Ti4Ga2N (space group P4/mmm), partner: MgO(001) | r2SCAN+rVV10 | W$_{adh}$ with MgO(001) (DFT, r²SCAN+rVV10) 2.41 J m⁻² | wetting ratio W$_{ad}$/2γ with MgO(001) (r²SCAN+rVV10) 0.51